HfY2O2N2 (Pbam, orthorhombic); r2SCAN meta-GGA; unit cell volume 184.5 Å³; number of formula units Z 2; volume per atom 13.18 Å³
ScHf2NbCo8 (R3m); r2SCAN meta-GGA; unit cell volume (hexagonal axes, Z = 3) 483.1 Å³